Computed values

MnVF6 in R-3
functional: DFT (PBE)
unit cell volume (hexagonal axes, 24 atoms): 344.6 Å³
volume per atom: 14.36 Å³